Simulation summary

| Crystal | Symmetry | Method | Volume of the conventional unit cell (Z = 1) [Å³] |
|---|---|---|---|
| Hf2RePt | P4/mmm | DFT-LDA | 67.77 |